First-principles data

- AgFSrTe (space group P4/nmm): GGA-PBEsol cell volume V 174.8 Å³, number of atoms in the cell 8
- Cu2Mn2N (space group P4/mmm): r²SCAN unit-cell volume 59.85 Å³, number of atoms in the cell 5, volume per atom 11.97 Å³
- spinel CuS4V2: r²SCAN+rVV10 cell volume V (56 atoms) 947.5 Å³
- monoclinic OTi: r²SCAN+U unit cell volume (20 atoms) 222.4 Å³
- Ni (space group Fm-3m): GGA-PBEsol volume of the conventional unit cell 41.49 Å³, number of atoms in the cell 4
- Be4Cd2S3Se3 (space group P3m1): GGA-PBEsol cell volume V 225.4 Å³, number of formula units Z 1
- BN3Zn3 (space group P-6): r²SCAN unit-cell volume (Z = 3) 270.5 Å³
- Mo3Nb4W2 (space group P-3m1): SOGGA unit cell volume 145.5 Å³, number of formula units Z 1
- CrO6PuTl (space group P-31c): r²SCAN cell volume (Z = 2) 229.0 Å³
- AsFe4Hf2In (space group R-3m): MACE-MPA-0 (machine-learned potential) unit cell volume (hexagonal axes, 24 atoms) 344.8 Å³, volume per atom 14.37 Å³
- AuF4Na (space group I4/mcm): SevenNet-l3i5 (machine-learned potential) unit cell volume 356.3 Å³, number of atoms in the cell 24, volume per atom 14.85 Å³
- Cd2SeTe2Zn (space group Cm): MACE-MPA-0 (machine-learned potential) volume of the conventional unit cell (12 atoms) 383.2 Å³, volume per atom 31.94 Å³
- B2EuIr3 (space group P6/mmm): PET-OMat-S (machine-learned potential) cell volume (Z = 1) 82.53 Å³, volume per atom 13.76 Å³
- AlBGa2P4 (space group P-42m): GGA-PBEsol unit cell volume 142.2 Å³, number of atoms in the cell 8
- KScHf2O6 (space group C2/m): GGA-PBE cell volume V (20 atoms) 321.9 Å³
- Li4GeO4 (space group Cmcm): r²SCAN unit cell volume (Z = 4) 342.0 Å³, volume per atom 9.500 Å³
- Hf3Zn (space group P4/mmm): r²SCAN cell volume (Z = 1) 80.77 Å³
- ordered AlP0.75As0.25 (space group Amm2): PBE+D3(BJ) cell volume 334.4 Å³, number of atoms in the cell 16
- B2Co2Tb (space group I4/mmm): r²SCAN conventional cell volume (10 atoms) 117.9 Å³
- LuScS2BrCl (space group Pmm2): r²SCAN+D3(BJ) cell volume V 152.1 Å³, number of formula units Z 1
- B2MgO4 (space group C2/c): r²SCANh unit cell volume (Z = 4) 217.3 Å³, volume per atom 7.760 Å³
- Zr5TeS3 (space group Cm): PET-MAD-S 1.6 (machine-learned potential) cell volume 389.4 Å³, number of atoms in the cell 18
- Cd2Ge2AsP3 (space group C2): r²SCAN conventional cell volume 369.9 Å³, number of atoms in the cell 16, volume per atom 23.12 Å³
- MnO6RbTi2 (space group Immm): r²SCAN volume of the conventional unit cell (40 atoms) 559.6 Å³, volume per atom 13.99 Å³